{"compound": "MgHf2O5", "space_group": "Cmcm", "method": "r2SCAN", "total magnetic moment per atom [μB per atom]": 0.00}
{"compound": "RbNa2TiF6", "space_group": "Pnnm", "method": "r2SCAN+U", "total magnetic moment per atom [μB per atom]": 0.10}
{"compound": "Zr4CoAg", "space_group": "P4/mmm", "method": "r2SCAN", "remark": "the magnetic order is undecided", "total magnetic moment per atom [μB per atom]": 0.00}
{"compound": "Cd3TeS2", "space_group": "Fdd2", "method": "r2SCAN+rVV10", "total magnetic moment per atom [μB per atom]": 0.00}
{"compound": "Mn2GeBr6", "space_group": "C2/m", "method": "MVS", "total magnetic moment per atom [μB per atom]": 1.11}
{"compound": "HfIrAl5", "space_group": "P4/mmm", "method": "r2SCAN", "total magnetic moment per atom [μB per atom]": 0.00}
{"compound": "Y5Sn3", "space_group": "P63/mcm", "method": "r2SCAN+D4", "total magnetic moment per atom [μB per atom]": 0.03}
{"compound": "NaCl-type ScS", "method": "r2SCAN+rVV10", "total magnetic moment per atom [μB per atom]": 0.00}